We ran r2SCAN+rVV10 on Sr3SnS4 (strontium tin sulfide) in Pmm2 and found that its unit cell volume (8 atoms) is 214.0 Å³.